At the HSE level, Na3BaSi3 in P63/m shows a computed band gap of 0.00 eV.

According to GGA-PBEsol, Ag2CdSe3SiTe in Cm, No. 8 ((100) in-plane biaxial strain of +3%, no out-of-plane cell relaxation) (remark: doubtful: the gap is so narrow that the bands may be crossed or inverted) has a computed band gap of 0.12 eV.

At the r2SCANh level, B3N2P in I-4m2 (-2.4% uniaxial strain along [110]) shows a computed band gap of 1.72 eV.

At the r²SCAN level, rocksalt titanium mononitride in Fm-3m, No. 225 ((111) plane strained biaxially by +2%) shows a computed band gap of 0.00 eV. In experiments on unstrained TiN (rock-salt (B1), Fm-3m), the band gap is 0 eV (a metal, no gap).